Simulation summary

1. tantalum(IV) selenide (P-6m2): r2SCAN+rVV10 layer thickness d (between outermost atomic centres) 3.33 Å, monolayer strain on release from the crystal 0.0 %, interlayer spacing in the crystal 6.47 Å, minimum interatomic separation between neighbouring layers 3.70 Å
2. C$_{14}$H$_{8}$N$_{2}$O$_{6}$U (P-1): r2SCAN+rVV10 layer thickness d (between outermost atomic centres) 3.33 Å, interlayer spacing in the crystal 4.31 Å, minimum interatomic separation between neighbouring layers 2.28 Å